Simulation summary

Q: What does r²SCAN give for Al 2p core-level photoemission in hexagonal Hf5Al3N in P6_3/mcm (reference: aluminium, in space group 225)?
A: The binding energy from the Fermi level is 71.02 eV, the binding energy shift is -1.68 eV, the initial state part of the shift is -1.81 eV and the screening part of the shift is 0.13 eV.

Task: estimate the HSE06 result for S 2p3/2 core-level photoemission in Chevrel-phase Mo3S4.
Answer: binding energy from the Fermi level 161.22 eV

Q: What does r²SCAN give for Ca 2p core-level photoemission in orthorhombic CaRh2Ga3 in Cmcm (reference: calcium, in space group 225)?
A: The binding energy from the Fermi level is 345.75 eV, the binding energy shift is -0.45 eV, the initial state part of the shift is -0.81 eV and the screening part of the shift is 0.36 eV.

Task: estimate the r²SCAN result for Al 2p core-level photoemission in Cr3Si-type Nb3Al (reference: aluminium, in space group 225).
Answer: binding energy from the Fermi level 71.32 eV, binding energy shift -1.38 eV, initial state part of the shift -1.68 eV and screening part of the shift 0.29 eV

Task: estimate the r²SCAN result for Ca 2p core-level photoemission in monoclinic SrCaRu2Si4 in Pm (reference: calcium, in space group 225).
Answer: binding energy from the Fermi level 345.14 eV, binding energy shift -1.06 eV, initial state part of the shift -1.60 eV and screening part of the shift 0.55 eV

Q: What does r²SCAN give for Y 3d core-level photoemission in Chevrel-phase YMo6S8 (reference: yttrium, in space group 194)?
A: The binding energy from the Fermi level is 157.54 eV, the binding energy shift is 1.74 eV, the initial state part of the shift is 1.18 eV and the screening part of the shift is 0.56 eV.

Q: What does r²SCAN give for Se 3d core-level photoemission in cubic Sc3Se3S in I4_132 (reference: 2H-NbSe2, in space group 194)?
A: The binding energy from the Fermi level is 54.12 eV, the binding energy shift is 1.02 eV, the initial state part of the shift is 0.68 eV and the screening part of the shift is 0.35 eV.